Calculated properties

compound, space group, functional, remark, result
monoclinic PbSn₄Ge₃Se₂Te₆, Pm, PBEsol, -, unit cell volume 454.7 Å³; number of formula units Z 1
tetragonal AlCu₃Sr₂Ge₄, P4̄m2, r²SCAN, -, unit cell volume 188.4 Å³; number of formula units Z 1
Lu2Fe2Ge2C, C2/m, r²SCAN, -, unit cell volume 220.2 Å³; number of atoms in the cell 14; volume per atom 15.73 Å³
cubic NbBaS₃, Pm3̄m, r2SCAN+SOC, -, unit cell volume 116.0 Å³; number of formula units Z 1
hexagonal InPt, P6/mmm, r²SCAN, -, unit cell volume (Z = 3) 123.1 Å³
tetragonal TlZn₂Ta, P4/mmm, SevenNet-l3i5 (machine-learned potential), -, unit cell volume 70.15 Å³; number of formula units Z 1
trigonal In₂BPSb₂, P3m1, PBE, -, unit cell volume 160.9 Å³; number of atoms in the cell 6; volume per atom 26.82 Å³
PdCuAsO, P4/nmm, PBEsol, -, unit cell volume (Z = 2) 129.7 Å³
rhombohedral Hg₂Cd₅Te₇, R3m, Stillinger-Weber (force field), -, unit cell volume (hexagonal axes) 1424 Å³; number of atoms in the cell 42
LiAgIn2Se4, I-4, r2SCAN+rVV10, -, unit cell volume (16 atoms) 427.4 Å³
β-ferric orthophosphate, -, PET-OMat-S (machine-learned potential), not the ground state, unit cell volume 296.6 Å³; number of atoms in the cell 18
monoclinic AcKSiS₄, P2₁/m, HSEsol, -, unit cell volume (Z = 2) 369.7 Å³
orthorhombic ZnCs₂Ge₃Se₈, P2₁2₁2₁, PBE, -, unit cell volume (Z = 4) 1916 Å³; volume per atom 34.22 Å³
orthorhombic GaAlZr₆N₂, Amm2, PBEsol, -, unit cell volume (20 atoms) 337.6 Å³
tetragonal In₄MgSc₃, P4/mmm, r²SCAN, -, unit cell volume 177.1 Å³; number of atoms in the cell 8
monoclinic TiSnSe₄, C2, rVV10, -, unit cell volume 1204 Å³; number of atoms in the cell 48; volume per atom 25.08 Å³
Hf3Zr3MnSn2, P-62m, r²SCAN, -, unit cell volume (Z = 1) 194.8 Å³
tetragonal SnAl₄InRh₆, P4/mmm, r²SCAN, -, unit cell volume 172.2 Å³; number of formula units Z 1; volume per atom 14.35 Å³
hexagonal Al₃B₃N₃SbP₂, P6̄2m, PBE+D3(BJ), -, unit cell volume (Z = 1) 174.3 Å³
tetragonal cesium metaniobate, P4mm, PET-OMat-S (machine-learned potential), -, unit cell volume 94.44 Å³; number of formula units Z 1
cubic GaCo₂Ti, Fm3̄m, LDA, -, unit cell volume (Z = 4) 184.4 Å³
Zr4TiNb3Ge4, I-42m, vdW-DF2, -, unit cell volume (24 atoms) 474.8 Å³
Zr3AuZn2, P4/mmm, r²SCAN, -, unit cell volume 113.2 Å³; number of atoms in the cell 6
rhombohedral NiCoGe₂Si₂, R3̄m, PBEsol, -, unit cell volume (hexagonal axes) 247.0 Å³; number of formula units Z 3; volume per atom 13.72 Å³